* In1 Ru5 Zr4 in P4/mmm: r2SCAN meta-GGA interband imaginary permittivity ε″ at 0.5 eV 23, interband imaginary permittivity ε″ at 0.75 eV 18, interband imaginary permittivity ε″ at 1 eV 21, interband imaginary permittivity ε″ at 1.25 eV 25, interband imaginary permittivity ε″ at 1.5 eV 28, interband imaginary permittivity ε″ at 2 eV 20
* Ni5 Zn1 in Cmmm: r2SCAN meta-GGA interband imaginary permittivity ε″ at 0.5 eV 86, interband imaginary permittivity ε″ at 0.75 eV 60, interband imaginary permittivity ε″ at 1 eV 50, interband imaginary permittivity ε″ at 1.25 eV 38, interband imaginary permittivity ε″ at 1.5 eV 27, interband imaginary permittivity ε″ at 2 eV 19